DFT results

DFT (r2SCAN) predicts that Pd3Sb2S2 (space group #199) has a theoretical bandgap energy of 0.00 eV.
HSEsol predicts that orthorhombic chromium monoboride has a ΔHf of -0.20 eV atom⁻¹. When it is measured, the formation enthalpy is -75.4 kJ/mol, or -0.391 eV/atom (orthorhombic).
DFT (r2SCAN) predicts that PdGe2 (space group Fm-3m) has an interband part of Im ε(ω) at a photon energy of 0.5 eV of 38, an interband part of Im ε(ω) at a photon energy of 0.75 eV of 36, an interband part of Im ε(ω) at a photon energy of 1 eV of 29, an interband part of Im ε(ω) at a photon energy of 1.25 eV of 21, an interband part of Im ε(ω) at a photon energy of 1.5 eV of 21 and an interband part of Im ε(ω) at a photon energy of 2 eV of 23.
DFT (r2SCAN) predicts that Au4Cd3Zn (space group Pmma) has a bulk modulus K of 111 GPa.
DFT (r2SCAN) predicts that Pt3Si (space group #63) has a cell volume per atom of 15.4 Å^3/atom.
hybrid DFT (HSE06) gives Si on Hf's site next to Ta on Hf's site in monoclinic HfO2 (space group P21/c) (remark: some electrons of Si_Hf–Ta_Hf(-3) may be the host's own; some electrons of Si_Hf(-2) may be the host's own) a pairing energy (Fermi energy at the conduction band edge, isolated defects minus complex) of -0.18 eV.
hybrid DFT (HSE06) predicts that B_i in a-Y2O3 (remark: this method failed its lab check; a learned potential made the glass; the carrier often lies away from the defect) has a site-to-site spread (1σ) of the (+3/+2) transition level above the valence band maximum of 0.35 eV and a site-to-site spread (1σ) of the (+2/+1) transition level above the valence band maximum of 0.67 eV.
r²SCAN+U gives FeCoSr2O6 (space group #65) an unscreened plasma energy of the conduction electrons of 2.82 eV, a smallest principal Drude plasma energy ħω_p of 2.60 eV, a ħω of the lowest plasmon of 4.02 eV, a width of the transparency window above the plasmon of 0.00 eV, a solar absorptance at zero transmittance of 61 % and a fraction of daylight transmitted by a 10-nm-thick film of 49 %.
r²SCAN+U+rVV10 predicts that WNaCsBr6 (space group #163) has a magnitude of CQ(Na) of 0.621 MHz, a position of the highest-frequency peak in the sodium NQR spectrum of 0.310 MHz, an electric field gradient Vzz at W of 29.5 ×10²¹ V/m², an EFG asymmetry (W) of 0.00, an electric field gradient Vzz at Br of 28.9 ×10²¹ V/m² and an EFG asymmetry (Br) of 0.26.
r²SCAN+D3(BJ) gives TiSc2N3 (space group #63) a cell volume per atom of 10.5 Å^3/atom.
DFT (r2SCAN) gives RhCaBN (space group #129) an average Bader charge of Ca of 1.51 e, an average Bader charge of Rh of -0.38 e, an average Bader charge of B of 0.97 e and an average Bader charge of N of -2.10 e.
r²SCAN+U predicts that Ta2TiO6 (space group #12) has a cell volume per atom of 11.5 Å^3/atom.